Simulation summary

With r2SCAN+rVV10 with HSE06 band edges, we obtain for S_i in CsTmS2 (space group R-3m) (under the most favorable growth conditions for the defect) (remark: further charges may be stable) a formation energy with the Fermi level at midgap of 1.54 eV.
Calculations on ordered Rb2Sn0.5Si0.5Se3 (space group P1) with r2SCAN+rVV10 yield a hole eff. mass (13° from [11−1]) of 3.0 m0, a hole eff. mass (7° from [1−11]) of 6.6 m0 and a hole eff. mass (16° from [1−1−1]) of 16 m0.
With r2SCAN+rVV10, we obtain for scandium(III) telluride (space group R-3c) a Pugh's ratio B/G of 2.01, a speed of sound (longitudinal) of 4.14 km s⁻¹, a sound velocity vT (shear mode) of 2.26 km s⁻¹, a Debye-averaged speed of sound of 2.52 km s⁻¹, a ΘD of 242 K and a minimum lattice thermal conductivity of 0.50 W/(m·K).
Calculations on Sm3Ni2B2N3 (space group I4/mmm) with r²SCAN yield a V/N of 12.8 Å³ per atom.
With WC, we obtain for Ba2AuO4 (space group I4/mmm) a V/N of 16.2 Å³ per atom.
With r²SCAN, we obtain for Sc4O4S3 (space group Amm2) a largest longitudinal component of the piezoelectric stress tensor in any direction of 1.39 C/m2, a highest longitudinal piezoelectric charge constant d of 24.0 pC/N, a largest piezoelectric shear constant d of 62.3 pC/N, an abs(dh) of 1.4 pC/N, a maximum longitudinal piezoelectric voltage coefficient g33* of 74.5 mV m/N and a maximum thickness-mode electromechanical coupling coefficient k_t² of 3.8 %.
With r²SCAN, we obtain for PuPtHg (space group Cmcm) a Hg 5d electron count per atom (filled states) of 9.9 and a DOS-weighted average of E − EF over occupied Hg 5d states of -7.64 eV.
Calculations on Cu_Be in chalcopyrite BeSnP2 with the study of a defect (r2SCAN, against HSE06's band edges) yield a ΔEf of the defect at midgap under optimal growth conditions for its formation of 0.45 eV.
Calculations on potassium lanthanum tetraphosphate (space group P21) with r²SCAN yield a K-site Vzz of 2.08 ×10²¹ V/m², a potassium electric field gradient (EFG) asymmetry parameter of 0.62, an absolute value of the nuclear quadrupole coupling constant of potassium of 3.04 MHz, a K NQR frequency ν_NQR (highest line) of 1.61 MHz, a La-site Vzz of -5.41 ×10²¹ V/m² and a lanthanum electric field gradient (EFG) asymmetry parameter of 0.87.
Calculations on K2SCl6 (space group Fm-3m) with r2SCAN+rVV10 yield an average QTAIM atomic volume of K of 20.9 Å³, an average QTAIM atomic volume of S of 11.6 Å³ and an average QTAIM atomic volume of Cl of 28.2 Å³.
Calculations on Ca3GaAl3 (space group C2/m) with r²SCAN yield a ΔHf of -0.34 eV per atom.
Calculations on AgNiF2 (space group R-3m) with r2SCAN+U+rVV10 yield an average QTAIM atomic volume of Ag of 26.3 Å³, an average QTAIM atomic volume of Ni of 8.5 Å³ and an average QTAIM atomic volume of F of 12.7 Å³.